DFT results

formula & space group & theory & result \\
\hline
orthorhombic Cs$_2$Li$_2$RhO$_4$ & Immm, #71 & r2SCAN & energy above hull 63 meV/atom; cohesive energy 3.80 eV/atom; density 5.11 g/cm³ \\
Cu3NiCl8 & C2/m & r²SCAN+U+rVV10 & energy above hull 16 meV/atom; density 3.60 g/cm³ \\
monoclinic Rb$_2$NbI$_4$Br$_2$ & C2/m, #12 & r²SCAN+rVV10 & energy above hull 0.0 meV/atom; cohesive energy 3.17 eV/atom; density 4.57 g/cm³; formation energy with spin-orbit coupling -1.246 eV/atom \\
monoclinic InGaSnO$_5$ & P2/m, #10 & r2SCAN & energy above hull 15 meV/atom; cohesive energy 4.76 eV/atom; density 6.20 g/cm³; formation energy with spin-orbit coupling -1.914 eV/atom \\